- KHoS2(10-11) with a BaO(100) overlayer: r²SCAN+rVV10 with HSE06 band edges (remark: 4f levels left out) ΔEv (BaO relative to KHoS2) 1.57 eV, ΔEc (BaO relative to KHoS2) 1.61 eV
- monoclinic thallium gallium selenide: r²SCAN+rVV10 average Bader charge of Tl 0.61 e, average Bader charge of Ga 1.07 e, average Bader charge of Se -0.84 e
- BiAs3Se6 [P21/m], +1.5% biaxial strain in the (001) plane, other dimensions held: r²SCAN direction-averaged hole mass mh (harmonic mean) 0.696 mₑ, strain energy 2.862 meV/atom, average in-plane stress (tensile positive) 1.153 GPa
- Zn4Ga5Al2 [No. 12]: r²SCAN absorption cross section per unit volume of a small sphere in water from 400 to 700 nm 4.4 μm²/μm³, absorption cross section per unit volume of a small sphere in water from 700 to 1350 nm 1.5 μm²/μm³
- La2Ir4ZnP3 [No. 115]: r²SCAN shear elastic modulus 70.5 GPa, Young's modulus (Y) 187 GPa, Poisson's ratio 0.33, crystallographic density Dx 11.7 g/cm3, bulk modulus 181 GPa, universal elastic anisotropy (AU) 0.13
- Fm-3m ZrO2(110) on R-3m NaTmS2(10-14): r²SCAN+rVV10 work of separation W_sep 0.895 J/m^2, shortest distance across the interface 2.22 Å, interface dipole potential -0.860 eV
- uranium(II) oxide [No. 225]: vdW-DF3-opt2 ΔEf -2.43 eV atom⁻¹
- Ti6C3O2N [No. 12]: r²SCAN per-atom electron population of the occupied Ti(3d) states 2.6, centre of gravity of the occupied Ti 3d states with respect to the Fermi energy -3.70 eV, per-atom electron population of the occupied C(2p) states 3.4, centre of gravity of the occupied C 2p states with respect to the Fermi energy -3.94 eV, per-atom electron population of the occupied O(2p) states 5.0, centre of gravity of the occupied O 2p states with respect to the Fermi energy -6.61 eV